Calculated properties

Task: estimate the r²SCAN result for orthorhombic NaPrMn₂O₆ (Pmn2₁).
Answer: cell volume V (Z = 2) 208.4 Å³

Q: What does r²SCAN give for orthorhombic YMg₄Cu (Cmmm)?
A: The cell volume V is 1054 Å³ and the number of formula units Z is 8.

Q: What does LDA give for tetragonal SrNi₂Si₂N (I4/mmm)?
A: The cell volume V (Z = 2) is 167.4 Å³.

Q: What does r2SCAN+rVV10 give for cubic PdAg₇ (Fm3̄m)?
A: The cell volume V is 530.9 Å³ and the number of atoms in the cell is 32.

Task: estimate the r²SCAN result for orthorhombic LaCrSe₃ (Pnma).
Answer: cell volume V (20 atoms) 472.4 Å³

Task: estimate the r2SCAN+rVV10 result for monoclinic NaInSn₂F₈ (P2/m).
Answer: cell volume V (12 atoms) 181.9 Å³

Task: estimate the PBEsol result for rhombohedral ordered Ge₀.₂Si₀.₈ (R3m).
Answer: cell volume V (hexagonal axes, 30 atoms) 615.7 Å³

Q: What does r2SCAN+rVV10 give for rhombohedral HgInSbTe (R3m)?
A: The cell volume V (hexagonal axes) is 417.1 Å³ and the number of formula units Z is 3.

Q: What does HSEsol give for CsBaBr3 (R-3)?
A: The cell volume V (hexagonal axes, Z = 6) is 1425 Å³ and the volume per atom is 47.51 Å³.

Q: What does r2SCAN+U give for CuMoO4 (Cmcm)?
A: The cell volume V is 306.5 Å³ and the number of formula units Z is 4.

Task: estimate the r2SCAN-L result for Hf3B4 (Immm).
Answer: cell volume V (Z = 2) 162.3 Å³

Q: What does HSE06 give for tetragonal Rb₂LiBiF₆ (P4/mmm)?
A: The cell volume V is 170.2 Å³ and the number of formula units Z is 1.